First-principles data

ScV2Fe9 (space group R-3m) by DFT-r2SCAN => volume of the unit cell (hexagonal axes) 478.4 Å³, number of formula units Z 3
In3AlAsSb3 (space group Cm) by DFT-PBEsol => volume of the unit cell (16 atoms) 503.8 Å³, volume per atom 31.49 Å³
GdYBi16As6Te18 (space group P1) by r²SCAN+rVV10 => volume of the unit cell 1397 Å³, number of atoms in the cell 42, volume per atom 33.27 Å³
ScHf2CN2 (space group P4/nmm) by DFT-r2SCAN => volume of the unit cell 141.8 Å³, number of formula units Z 2, volume per atom 11.82 Å³
Au2CdSiSeS2Te (space group Cm) by CAM-B3LYP => volume of the unit cell (Z = 2) 418.9 Å³
SiSe2 (space group P-3m1) by r²SCAN+D3(BJ) => volume of the unit cell (3 atoms) 64.43 Å³
hexagonal CoNiP (space group P-62m) by PET-OMat-S (machine-learned potential) => volume of the unit cell 97.12 Å³, number of atoms in the cell 9, volume per atom 10.79 Å³
NaSrHg (space group I4/mmm) by r²SCAN+rVV10 => volume of the unit cell (Z = 4) 387.6 Å³
GeSe (space group Pmc2_1) by optB86b-vdW => volume of the unit cell 571.9 Å³, number of formula units Z 12
Ba7Hf6Nb2O24 (space group R-3m) by DFT-HSE06 => volume of the unit cell (hexagonal axes) 1693 Å³, number of formula units Z 3
Pb2ZrTiO6 (space group P4/mmm) by SevenNet-l3i5 (machine-learned potential) => volume of the unit cell 137.0 Å³, number of atoms in the cell 10, volume per atom 13.70 Å³
LaAgZnGa2 (space group I-4m2) by PET-OMat-S (machine-learned potential) => volume of the unit cell 208.1 Å³, number of atoms in the cell 10
Sn3PtS8 (space group P-3m1) by rVV10 => volume of the unit cell (12 atoms) 268.5 Å³
K2NaNiAs2 (space group Ibam) by DFT-PBE => volume of the unit cell 645.1 Å³, number of formula units Z 4
Au2CS3 (space group P2_1/m) by vdW-DF2 (remark: doubtful: it relaxed to a cell whose proportions differ from the given one's by over 8%) => volume of the unit cell (Z = 2) 290.4 Å³
TaNb3S8 (space group Imm2) by rev-vdW-DF2 => volume of the unit cell 453.6 Å³, number of atoms in the cell 24
Nb2CrPt9 (space group P63/mmc) by DFT-PBE => volume of the unit cell 378.2 Å³, number of atoms in the cell 24
SiC (space group P-6m2) by DFT-r2SCAN => volume of the unit cell 17.94 Å³, number of formula units Z 1, volume per atom 8.970 Å³
BaTe2F10 (space group C2/c) by r²SCAN+rVV10 => volume of the unit cell (52 atoms) 766.0 Å³, volume per atom 14.73 Å³
RbBaBr3 (space group Pmmn) by DFT-HSE06 => volume of the unit cell 413.0 Å³, number of formula units Z 2
Rb3WO3F3 (space group R3) by DFT-PBEsol => volume of the unit cell (hexagonal axes, 30 atoms) 566.9 Å³
SnSiGe (space group Cm) by GFN1-xTB (tight binding) => volume of the unit cell (12 atoms) 309.3 Å³
ScPtNiIn (space group I-4m2) by DFT-HSE06 => volume of the unit cell (8 atoms) 131.7 Å³, volume per atom 16.47 Å³
SrO2 (space group I4/mmm) by DFT-PBE => volume of the unit cell (6 atoms) 87.08 Å³
LaZn (space group Pm-3m) by CHGNet 0.3.0 (machine-learned potential) => volume of the unit cell (2 atoms) 53.04 Å³, volume per atom 26.52 Å³
Ba3IrO6 (space group C2/m) by MACE-MPA-0 (machine-learned potential) => volume of the unit cell (Z = 2) 350.7 Å³
MgRhIrS4 (space group Imma) by DFT-r2SCAN => volume of the unit cell (Z = 4) 520.2 Å³
rock-salt CdS (space group Fm-3m) by r²SCAN+rVV10 => volume of the unit cell (8 atoms) 160.0 Å³
Rb5AuSn4 (space group Cc) by DFT-r2SCAN => volume of the unit cell 1882 Å³, number of atoms in the cell 40, volume per atom 47.05 Å³
Ca4Au4Si3Ge (space group R3) by HSE12s => volume of the unit cell (hexagonal axes) 826.7 Å³, number of formula units Z 3
Mg5SSe4 (space group I-4) by DFT-r2SCAN => volume of the unit cell 510.7 Å³, number of formula units Z 2
CdZnSSe (space group Pmm2) by DFT-PBE => volume of the unit cell 98.88 Å³, number of formula units Z 1, volume per atom 24.72 Å³